Computed values

Task: estimate the DFT-r2SCAN result for orthorhombic GaTa3 in Cmcm, #63.
Answer: volume-normalized absorption cross section of a small nanosphere in water (400–700 nm) 12 μm²/μm³ and volume-normalized absorption cross section of a small nanosphere in water (700–1350 nm) 3.7 μm²/μm³

Q: What does DFT-r2SCAN give for CaLaRh5As2 in P4/mmm?
A: The volume-normalized absorption cross section of a small nanosphere in water (400–700 nm) is 20 μm²/μm³ and the volume-normalized absorption cross section of a small nanosphere in water (700–1350 nm) is 4.1 μm²/μm³.

Q: What does DFT-r2SCAN give for monoclinic TaSc2Ca3N6 in C2/m, #12?
A: The volume-normalized absorption cross section of a small nanosphere in water (400–700 nm) is 9.3 μm²/μm³ and the volume-normalized absorption cross section of a small nanosphere in water (700–1350 nm) is 12 μm²/μm³.

Q: What does DFT-r2SCAN give for monoclinic Ga2CuY2 in C2/m, #12?
A: The volume-normalized absorption cross section of a small nanosphere in water (400–700 nm) is 21 μm²/μm³ and the volume-normalized absorption cross section of a small nanosphere in water (700–1350 nm) is 6.2 μm²/μm³.